Simulation summary

* CaTbCuSe₃ (Cmcm, no. 63): r²SCAN shifted to the HSE06 gap (remark: 4f levels left out) theoretical E_onset − Eg 0.66 eV, threshold energy for direct absorption of 10 per micrometer 3.45 eV, α at 589 nm (direct transitions only) 0.18 per μm, theoretical maximum power conversion efficiency of a 0.5 μm thick solar cell from direct absorption 11.6 %
* Ca2YZn4Si4 (Immm): r2SCAN ε2^inter(3 eV) 18, ε2^inter(5 eV) 8.7